Computed values

Task: estimate the r2SCAN result for Zn2AlO2N (space group Cmc21) (at 300 K).
Answer: κL 25 W/(m K), κL (isotopically pure) 27 W/(m K), κL at 100 nm grain size 9.5 W/(m K), lattice thermal diffusivity (D_lat) 9.5 mm²/s, isochoric heat capacity Cv 2.69 MJ/(m³ K) and heat-capacity-weighted anharmonic linewidth (% of frequency) 1.0

Task: estimate the r²SCAN+rVV10, from the Fermi surface result for C15 TaV2 (space group Fd-3m).
Answer: ⟨ħω_p⟩ 3.32 eV

Q: What does r²SCAN+rVV10 with HSE06 band edges give for As on S's site in PtP2S6 (space group C2) (site 4c at 0.24 0.16 0.24, in the growth that favours it most)?
A: The E_form at the VBM (q = +1) is 0.99 eV, the E_form at the VBM (q = 0) is 1.49 eV and the E_form at the VBM (q = -2) is 4.81 eV.

Task: estimate the PBEsol result for Ca₃S₂Te (space group P3̄m1, #164).
Answer: lowest zone-center optical phonon frequency (negative if imaginary) 95.98 cm^-1, lattice thermal conductivity (κxx + κyy + κzz)/3 at 300 K 5.706 W/(m K), phonon thermal conductivity κph in the plane normal to c at 300 K 6.024 W/(m K), c-axis phonon thermal conductivity κph at T = 300 K 5.070 W/(m K), mean phonon thermal conductivity κph at 300 K, excluding phonon-isotope scattering 5.869 W/(m K) and average high-frequency dielectric constant 6.008

Task: estimate the r2SCAN result for Bi₄O₅Br₂ (space group P2₁, #4).
Answer: second-order elastic constant C11 55.9 GPa, second-order elastic constant C12 16.6 GPa, second-order elastic constant C13 27.2 GPa, second-order elastic constant C22 88.7 GPa, second-order elastic constant C23 14.8 GPa and second-order elastic constant C33 79.8 GPa

Q: What does r2SCAN give for Rh₃LaB₂ (space group P6/mmm, #191)?
A: The R at λ = 450 nm is 44 %, the R at λ = 550 nm is 48 %, the R at λ = 633 nm is 55 % and the R at λ = 650 nm is 56 %.

Q: What does r²SCAN shifted to the HSE06 gap give for Y3ScS6 (space group P21/m)?
A: The principal refractive index at 589 nm (9° from a) is 2.74, the refractive index at 589 nm nearly normal to the ab plane is 2.75 and the refractive index at 589 nm for light polarized along b is 2.77.

Q: What does r2SCAN give for MgSrF₄ (space group Cmc2₁, #36)?
A: The na is 1.458, the refractive index for polarisation parallel to the b-axis is 1.434 and the refractive index nc (E ∥ c) is 1.451.

Q: What does r2SCAN give for a (1 0 1) slab of Au₅SrBa₅ (space group C2/m, #12) (outermost layer Au5SrBa5, subsurface Au5SrBa5)?
A: The outward displacement of the outermost Au atoms relative to the slab centre is -0.03 Å and the outward displacement of the outermost Sr atoms relative to the slab centre is -0.21 Å.

Q: What does r2SCAN give for La5RuIr2 (space group Cm)?
A: The zz component of the Ru electric-field-gradient tensor in its principal axis system is 2.36 ×10²¹ V/m², the EFG asymmetry (Ru) is 0.73, the abs(CQ) for Ru is 26.2 MHz and the max. NQR freq. (Ru) is 7.26 MHz.

Task: estimate the r²SCAN+U result for Fe2(HPO3)3 (space group P63/m) (at 300 K).
Answer: 50% thermal conductivity accumulation frequency 53 cm^-1

Q: What does r2SCAN give for Al₅IrCr (space group P4/mmm, #123)?
A: The width of the hyperbolic region is 0.00 eV and the interband ε2 averaged over 800–2500 nm is 28.

Q: What does r²SCAN+rVV10 give for 3R-NbSe₂ (space group R3m, #160)?
A: The exfoliation energy per unit area is 21.7 meV Å⁻² and the exfoliation energy per unit area without the van der Waals term is 4.62 meV Å⁻².

Q: What does HSE06 give for NpBi₂Tl₃Te₆ (space group C2/m, #12)?
A: The calculated smallest direct band-gap energy Eg,dir is 1.18 eV.

Q: What does r²SCAN+rVV10 shifted to the HSE06 gap give for InSnBF₆ (space group C2, #5)?
A: The absorption threshold for vertical transitions at α = 1 μm⁻¹ is 4.34 eV, the calculated energy difference ΔE (absorption onset minus band gap) is 0.61 eV, the absorption threshold for vertical transitions at α = 10 μm⁻¹ is 4.41 eV, the linear absorption coefficient (direct transitions, 589 nm) is 0.00 per μm and the limiting efficiency of a 0.5-micrometre-thick solar cell based on the direct absorption spectrum is 0.0 %.

Q: What does r²SCAN shifted to the HSE06 gap give for ZnIrF6 (space group R-3)?
A: The refractive index for 589 nm light polarised normal to the c axis is 1.81 and the refractive index nc at 589 nm is 2.11.

Q: What does r2SCAN give for W₄ZrY (space group F4̄3m, #216) (remark: metallic, and in good metals electrons carry most of the heat)?
A: The B/G is 2.80, the compressional wave velocity is 4.69 km s⁻¹, the transverse elastic wave velocity vt is 2.31 km s⁻¹, the average sound velocity is 2.59 km s⁻¹, the Debye temperature (ΘD) is 288 K and the minimal lattice thermal conductivity (k_min) is 0.72 W/(m K).

Task: estimate the r2SCAN result for a (1 0 0) slab of BiNbTi₂ (space group P4/mmm, #123) (outermost layer half a plane of NbBi, subsurface 2 Ti).
Answer: electron work function 4.00 eV

Q: What does r²SCAN+U give for Mn₃Ni₂O₈ (space group C2/m, #12)?
A: The bulk modulus is 157 GPa.

Q: What does r2SCAN give for Ga₃ZrLa (space group Cmcm, #63)?
A: The plasma frequency is 2.83 eV, the Fermi-surface rms average of vF is 3.83 ×10⁵ m/s, the resistivity–mean free path product (ρλ) is 24.3 ×10⁻¹⁶ Ω m², the ωp,min is 1.48 eV, the max. plasma freq. is 3.82 eV and the best-axis ρλ is 13.3 ×10⁻¹⁶ Ω m².

Task: estimate the r²SCAN+rVV10 result for ScGaS3 (space group Cmc21).
Answer: interlayer slip barrier per unit area 2.86 meV Å⁻²

Task: estimate the r2SCAN result for a (0 1 0) slab of ZnPd₂Mg₈ (space group C2/m, #12) (outermost layer ZnPd2Mg8, subsurface ZnPd2Mg8).
Answer: isotropic surface stress f (tensile positive) 0.2 N/m

Q: What does r2SCAN give for SnGa₆Mg (space group Amm2, #38)?
A: The heat of formation is 0.09 eV atom⁻¹.

Task: estimate the a dielectric-dependent hybrid + spin-orbit coupling result for PbSnO3/SrSnO3 on SrSnO3(001) (remark: this method failed a lab check: barrier for electrons).
Answer: conduction band offset of SrSnO₃ with respect to PbSnO₃ 0.0396 eV